Compound, Space group, System, Functional, Remark, Surface energy [J/m2]
nickel indium gallium fluoride (NiInGaF₆), P312, "(112̄0) slab, outermost layer F, subsurface F and F", r2SCAN+U, -, 0.5
strontium copper oxide (Sr₃Cu₂O₅), Immm, "(110) slab, outermost layer half a plane of O, subsurface Sr₃Cu₂O₃", DFT (r2SCAN), -, 1.0
AlB2-type ScZn₂(112̄0), -, 10.7 Å slab, DFT (PBEsol), -, 1.7
LiOH·H₂O(100), C222₁, -, r2SCAN+rVV10, -, 0.4
intermetallic La₃Ni(011), Pnma, NSP calculation, r2SCAN+rVV10, -, 1.0
Fe2Co2PtNi, P-3m1, "(11-20) surface, 8.1 Å film", hybrid DFT (HSE06), doubtful: it includes the strain energy of another functional's geometry, 2.1
Ba₄GeTe₂(101), I4̄2d, -, r2SCAN+rVV10, -, 0.6
Hf₂CPo(0001), P6₃/mmc, -, DFT (PBEsol), -, 0.7